| compound | space group | system | functional | remark | result |
|---|---|---|---|---|---|
| CrFe$_3$ | R$\bar{3}$m | - | r²SCAN | doubtful | DOS near E$_F$ (about ±0.2 eV) 0.740 states/eV per atom; average v$_F$ 3.225 10⁵ m/s; spin polarisation of the electronic states near the Fermi level 29.90 %; maximum site-projected spin moment 2.472 μB |
| AsPt$_5$Si | P4/mmm | - | HSE | - | DOS near E$_F$ (about ±0.2 eV) 0.370 states/eV per atom |
| Ga$_3$Ir$_2$Pd | P4/mmm | +1.5% shear, axes [100] and [001] | SCAN | - | DOS near E$_F$ (about ±0.2 eV) 0.213 states/eV per atom |
| GdCuMnGe2 | I-4m2 | -3.6% biaxial strain in the (100) plane | LDA | - | DOS near E$_F$ (about ±0.2 eV) 0.670 states/eV per atom; spin polarisation of the electronic states near the Fermi level -24.47 %; maximum site-projected spin moment 6.955 μB |
| Ag$_3$Cu$_4$Sn$_3$ | P3m1 | - | GGA-PBEsol | doubtful | DOS near E$_F$ (about ±0.2 eV) 0.361 states/eV per atom |
| AgNiTi | I4mm | - | BLYP | - | DOS near E$_F$ (about ±0.2 eV) 0.479 states/eV per atom; average v$_F$ 3.613 10⁵ m/s |
| IrMgZn | - | (110) slab, roughly 9 Å in thickness, outermost Mg sites occupied by Cd | r²SCAN | - | DOS near E$_F$ (about ±0.2 eV) 0.456 states/eV per atom |
| CaCo2SiP | I4mm | - | GGA-PBEsol | - | DOS near E$_F$ (about ±0.2 eV) 0.614 states/eV per atom; modulus of rigidity (Hill average) 92.03 GPa; Young's modulus (Voigt–Reuss–Hill average) 223.8 GPa; elastic stiffness c11 251.7 GPa; elastic stiffness c12 75.47 GPa; elastic stiffness c13 84.92 GPa |
| CuHfZr$_2$ | P4/mmm | lattice parameters set to HfZr$_2$Ag values | HISS | - | DOS near E$_F$ (about ±0.2 eV) 0.480 states/eV per atom; average v$_F$ 3.195 10⁵ m/s |
| In$_2$Sn | C2/m | - | SG4 | doubtful | DOS near E$_F$ (about ±0.2 eV) 0.447 states/eV per atom |
| GaLaSi | Pmmm | - | r²SCAN | - | DOS near E$_F$ (about ±0.2 eV) 0.278 states/eV per atom; direction-averaged Drude plasma frequency 2.981 eV; directionally averaged resistivity–mean free path product 32.77 10⁻¹⁶ Ω m² |
| Co$_2$Ga$_2$Ir$_2$NiZn | P4mm | - | HSE | - | DOS near E$_F$ (about ±0.2 eV) 0.198 states/eV per atom; spin polarisation of the electronic states near the Fermi level 14.07 %; maximum site-projected spin moment 1.752 μB |
| Zr2PdGa | P4/mmm | (110) surface, 4.3 Å film | v2-sregTM | - | DOS near E$_F$ (about ±0.2 eV) 1.515 states/eV per atom |
| Al$_2$CCa$_6$ | C2/m | lattice parameters set to Ca$_6$Al$_2$O values | HSE12s | - | DOS near E$_F$ (about ±0.2 eV) 0.892 states/eV per atom |
| AlCu$_2$Ti$_3$ | P4/mmm | - | r²SCAN | - | DOS near E$_F$ (about ±0.2 eV) 0.991 states/eV per atom; direction-averaged Drude plasma frequency 4.276 eV; intraband plasma energy for polarisation parallel to the basal plane 4.666 eV; unscreened plasma frequency along c 3.362 eV; directionally averaged resistivity–mean free path product 9.821 10⁻¹⁶ Ω m²; ρλ figure of merit for basal-plane transport 7.681 10⁻¹⁶ Ω m² |
| RuTaTiW | P4mm | (110) face, 4.4-Å-thick slab | mTASK | - | DOS near E$_F$ (about ±0.2 eV) 1.051 states/eV per atom |